Calculated properties

Crystal  Space group  System  Theory  Remark  Result
pyrite-type MgTe2  Pa-3, No. 205  bromine incorporated on the tellurium sublattice (Br_Te)  r2SCAN+rVV10 with HSE06 band edges  -  zero-phonon energy for hole capture at a centre of charge -1 0.94 eV; Franck–Condon shift for hole capture at charge -1 0.30 eV; average phonon energy for hole capture in charge state -1 18 meV; lower bound to the Huang-Rhys S factor for hole capture at a centre in charge state -1 16.4; classical barrier for nonradiative hole capture in charge state -1 0.34 eV; PL peak position for radiative hole capture by the -1 charge state 0.64 eV
NaPO3  P-1, No. 2  oxygen interstitial (O_i)  r2SCAN with HSE06 band edges  -  no-phonon line energy for electron trapping by the defect in charge state -1 3.90 eV; relaxation energy for electron capture in charge state -1 3.06 eV
Al2Te5  C2/m, No. 12  vacant tellurium site (Va_Te), site 4i at 0.41 0 0.12  r2SCAN+rVV10 with HSE06 band edges  further charges may be stable  zero-phonon energy for hole capture at a centre of charge -1 0.88 eV; Franck–Condon shift for hole capture at charge -1 0.38 eV; average phonon energy for hole capture in charge state -1 11 meV; lower bound to the Huang-Rhys S factor for hole capture at a centre in charge state -1 36.0; classical barrier for nonradiative hole capture in charge state -1 0.16 eV; PL peak position for radiative hole capture by the -1 charge state 0.50 eV
Ba13Sn8Si6As22  I-42m  As vacancy, site 8i at 0.17 0.17 0.97  r2SCAN+rVV10 with HSE06 band edges  -  zero-phonon energy for hole capture at a centre of charge -1 0.71 eV; Franck–Condon shift for hole capture at charge -1 0.38 eV; average phonon energy for hole capture in charge state -1 9 meV; lower bound to the Huang-Rhys S factor for hole capture at a centre in charge state -1 44.3; classical barrier for nonradiative hole capture in charge state -1 0.07 eV
PdLaSbO6  P312, No. 149  hydrogen at an interstitial site (H_i)  r2SCAN with HSE06 band edges  -  zero-phonon energy for hole capture at a centre of charge 0 2.35 eV; Franck–Condon shift for hole capture at charge 0 1.11 eV; average phonon energy for hole capture in charge state 0 43 meV; lower bound to the Huang-Rhys S factor for hole capture at a centre in charge state 0 25.5; classical barrier for nonradiative hole capture in charge state 0 0.35 eV; PL peak position for radiative hole capture by the 0 charge state 1.25 eV
WLa6O12  R-3, No. 148  chlorine incorporated on the oxygen sublattice (Cl_O), site 18f at 0.04 0.86 0.89  r2SCAN with HSE06 band edges  -  zero-phonon energy for hole capture at a centre of charge 0 3.67 eV; Franck–Condon shift for hole capture at charge 0 0.97 eV; average phonon energy for hole capture in charge state 0 71 meV; lower bound to the Huang-Rhys S factor for hole capture at a centre in charge state 0 13.6; classical barrier for nonradiative hole capture in charge state 0 1.87 eV; PL peak position for radiative hole capture by the 0 charge state 2.70 eV
YVO4  Cmcm  F on O's site, site 8f at 0 0.26 0.06  r2SCAN with HSE06 band edges  further charges may be stable  zero-phonon energy for hole capture at a centre of charge 0 3.48 eV; average phonon energy for hole capture in charge state 0 79 meV; PL peak position for radiative hole capture by the 0 charge state 2.33 eV
ZnTmCsSe3  Cmcm, No. 63  thulium on the cesium site (Tm_Cs)  r2SCAN+rVV10 with HSE06 band edges  further charges may be stable  zero-phonon energy for hole capture at a centre of charge -1 1.92 eV; Franck–Condon shift for hole capture at charge -1 1.13 eV; PL peak position for radiative hole capture by the -1 charge state 0.79 eV; emission FWHM at 300 K for hole capture in charge state -1 0.57 eV